Simulation summary

At the SevenNet-0 (machine-learned potential) level, MgZnSi₂O₆ in C2/c shows a conventional cell volume of 574.9 Å³ and a number of formula units Z of 4.
At the DFT-r2SCAN level, BaMgO₂ in Pnma shows a conventional cell volume of 238.6 Å³ and a number of formula units Z of 4.
At the MACE-MPA-0 (machine-learned potential) level, BaGa2As2 in R-3m shows a conventional cell volume (hexagonal axes) of 399.8 Å³ and a number of formula units Z of 3.
At the DFT-PBE level, fluorite-type AuGa₂ shows a conventional cell volume (12 atoms) of 239.3 Å³.